DFT results

La2NiPdGe2 (P-6m2) by DFT (r2SCAN) -> volume 22.3 Å3/atom
PdTe₂/single-layer BiOI by r2SCAN+rVV10 -> Wad (unrelaxed) 0.231 J m-2, interfacial spacing 3.635 Å, work function Φ of the contact 4.799 eV, change in E_vac after adding the 2D layer -0.110 eV
amorphous 56.6Al₂O₃–20.4B₂O₃–23SiO₂ (mol%) by r2SCAN+rVV10 (remark: a learned potential made the glass) -> gravimetric density 2.776 g cm⁻³, modulus of elasticity 117.751 GPa, mean cationic coordination number ⟨CN⟩ 4.167, mean bond distance 1.708 Å, energy of formation ΔEf -3.005 eV per atom
Mg₄Se₃S (Pmn2₁, orthorhombic) by r2SCAN+rVV10 and r2SCAN -> frequency of the strongest IR mode 266 cm-1, maximum IR mode intensity 540 km/mol, total intensity of the IR-active modes 2510 km/mol, frequency of the highest polar LO mode 383 cm-1